formula, space group, method, average DOS within approximately ±0.4 eV of the Fermi level [states/eV per atom]
Ti3Zr3Ge2Si, "P31m, No. 157", DFT-HSE06, 0.469